DFT results

compound; symmetry; case; method; remark; result; experiment
Lu/Cd₂SeTe(001) contact; -; -; DFT-r2SCAN; -; interface energy -2.14 J/m²; -
Mg₂C₃; C2/m; -; r²SCAN shifted to the HSE06 gap; -; "calculated onset above band gap 0.81 eV; onset of direct absorption at 10 per μm 3.55 eV; direct absorption at 589 nm 0.00 per μm; efficiency of an ideal solar cell 0.5 μm thick by direct absorption 2.3 %"; -
(310) La₃BiSe₃ surface; Pm3̄m; -; r²SCAN+rVV10; -; surface energy 0.59 J/m2; -
InGaSSe; R3m; (0001) plane strained biaxially by -1%; r²SCAN+D3(BJ); -; "energy relative to the unstrained cell 1.858 meV/atom; mean in-plane stress, positive in tension -1.140 GPa"; -
GaIrSe₃; P2₁/m; -; r²SCAN+rVV10 shifted to the HSE06 gap; -; "refractive index at 589 nm (at 41° from a) 3.49; refractive index at 589 nm (along b) 3.63; refractive index at 589 nm (at 48° from c) 4.07"; -
Co₂AlGe₂; P3̄m1; (0001) plane strained biaxially by +2%; PET-OMat-S (machine-learned potential); -; lowest optical phonon at the zone centre (negative if imaginary) 127.9 cm⁻¹; -
GeTa8TeO25; I-4; (120) surface; DFT-r2SCAN; perhaps lowered by a distortion; surface energy 1.40 J/m2; -
(110) β-GaN surface; -; -; HSE06, as a correction to r²SCAN+rVV10; -; "surface ionisation energy by HSE06 6.51 eV; surface electron affinity by HSE06 3.46 eV"; "GaN (P63mc): surface ionisation energy 7.5 eV (p-type; sum of electron affinity and band gap), surface electron affinity 4.06 eV (approximate)"
GaSb₄F₁₃; I4̄; -; r²SCAN shifted to the HSE06 gap; -; "refractive index at 589 nm (across c) 1.73; refractive index at 589 nm (along c) 1.77"; -
BiInS₂; P6₃/mcm; -; DFT-PBEsol; -; bulk modulus 48 GPa; -
LaMgCu; P6̄2m; -; DFT-r2SCAN; -; "wavelength (dip in reflectance) 410 nm; reflectance (dip in reflectance) 46 %"; -
Zn₂Sn₂As₃N; C2; at 300 kelvin; DFT-r2SCAN; -; "median free path (heat carriers) 140 nm; median speed (heat carriers) 2.3 km/s; median lifetime (heat carriers) 49 ps"; -